ScHf4C4N (space group I4/mmm), dilute Cu solute by r2SCAN -> enthalpy of dissolution per Cu atom 1.56 eV, solution energy of Cu at the solubility limit 1.88 eV, change in supercell volume due to one Cu atom 10.8 Å³, enthalpy of solution at saturation relative to that from the pure element 0.32 eV